compound & space group & theory & remark & result \\
\hline
Ba$_2$AsCl & R$\bar{3}$m, no. 166 & r2SCAN & - & volume of the conventional unit cell (hexagonal axes, Z = 3) 440.7 Å³; volume per atom 36.72 Å³ \\
Ga$_4$P$_2$AsSb & Cm, no. 8 & PET-OMat-S (machine-learned potential) & - & unit-cell volume 378.9 Å³; number of formula units Z 2; volume per atom 23.68 Å³ \\
AgInS$_2$O$_8$ & C2/m, no. 12 & PBEsol & - & volume of the unit cell 329.3 Å³; number of formula units Z 2; volume per atom 13.72 Å³ \\
pyrite-type RuS2 & Pa-3 & SCAN & - & unit cell volume 178.0 Å³; number of atoms in the cell 12; volume per atom 14.83 Å³ \\
CoIrTe4 & P2/m & r2SCAN+rVV10 & - & cell volume V (6 atoms) 140.9 Å³ \\
ZnPS$_3$ & C2/m, no. 12 & PBE+D3(BJ) & - & cell volume (Z = 4) 386.1 Å³ \\
TiGe$_3$O$_8$ & Pmmm, no. 47 & HSE06 & - & unit-cell volume 114.6 Å³; number of atoms in the cell 12 \\
HfBi$_2$ & P4/nmm, no. 129 & PET-MAD-S 1.6 (machine-learned potential) & - & unit cell volume (Z = 2) 162.4 Å³; volume per atom 27.07 Å³ \\
ordered Ti$_{0.5}$Zr$_{0.5}$C & P4/mmm, no. 123 & r2SCAN+D3(BJ)-ATM & - & conventional cell volume 46.53 Å³; number of atoms in the cell 4 \\
NbAgAu & P4/nmm, no. 129 & r2SCAN & - & unit cell volume 105.0 Å³; number of atoms in the cell 6 \\
Ni$_2$Pt$_2$Zn$_3$ & C2/m, no. 12 & r2SCAN & - & conventional cell volume (14 atoms) 182.4 Å³ \\
Li$_3$MnAl$_3$O$_7$ & R3m, no. 160 & HSE06 & - & unit cell volume (hexagonal axes, 42 atoms) 358.3 Å³ \\
Mg4ZnCdAs4 & Cm & PET-OMat-S (machine-learned potential) & - & volume of the conventional unit cell 426.2 Å³; number of formula units Z 2 \\
MgRh$_2$Bi & I4/mmm, no. 139 & r2SCAN & - & unit cell volume 134.4 Å³; number of atoms in the cell 8 \\
Cr3Si-type Nb$_3$Pt & - & HISS & - & cell volume V (Z = 2) 136.4 Å³ \\
orpiment (As2S3) & P21/c & r2SCAN+D3 & - & unit cell volume 472.8 Å³; number of atoms in the cell 20 \\
SrGa2As2 & P2/m & r2SCAN & - & unit cell volume 487.6 Å³; number of atoms in the cell 20 \\
InAlO3 & C2/m & BEEF-vdW & - & cell volume 241.3 Å³; number of formula units Z 4; volume per atom 12.07 Å³ \\
Ba2YZrO6 & C2/m & MACE-MPA-0 (machine-learned potential) & - & volume of the unit cell (Z = 2) 328.6 Å³ \\
BaSnZr$_2$O$_6$ & P4/mmm, no. 123 & SevenNet-0 (machine-learned potential) & - & cell volume V (10 atoms) 150.8 Å³ \\
Co$_2$NiIn & I4/mmm, no. 139 & PBE & - & unit cell volume (8 atoms) 105.2 Å³; volume per atom 13.16 Å³ \\
CaSc$_2$Pd$_4$Ge$_4$ & Immm, no. 71 & r2SCAN & - & unit cell volume 387.6 Å³; number of atoms in the cell 22 \\
CsLiSnBr$_4$Cl$_2$ & C2, no. 5 & PBEsol & - & cell volume 626.6 Å³; number of formula units Z 2; volume per atom 34.81 Å³ \\
AlCu$_2$InO$_4$ & P$\bar{3}$m1, no. 164 & PET-MAD-S 1.6 (machine-learned potential) & - & volume of the unit cell 93.98 Å³; number of atoms in the cell 8 \\
BSe & R$\bar{3}$m, no. 166 & rev-vdW-DF2 & - & conventional cell volume (hexagonal axes, 12 atoms) 195.2 Å³ \\
W3ReS8 & Pmm2 & PBE+D3(BJ) & - & volume of the unit cell 207.8 Å³; number of formula units Z 1 \\
SrPbBr$_4$ & P4/mmm, no. 123 & AM05 & - & unit cell volume 198.1 Å³; number of formula units Z 1 \\
Cs$_4$Pt$_2$S$_2$TeSe & Cm, no. 8 & LDA & - & cell volume V 593.3 Å³; number of atoms in the cell 20 \\
CrIrSi$_2$ & P2$_1$/c, no. 14 & r2SCAN & - & unit cell volume (16 atoms) 216.2 Å³; volume per atom 13.51 Å³ \\
Er$_2$AlGe$_2$ & Immm, no. 71 & r2SCAN & - & volume of the unit cell (10 atoms) 206.2 Å³ \\
Zr$_2$FeIn & P4/mmm, no. 123 & HSE06 & doubtful: it relaxed to a cell whose proportions differ from the given one's by over 8% & conventional cell volume (Z = 1) 79.21 Å³ \\
Cs$_2$Rh$_2$Cd$_4$Br & P4/mmm, no. 123 & r2SCAN & - & conventional cell volume (Z = 1) 272.9 Å³ \\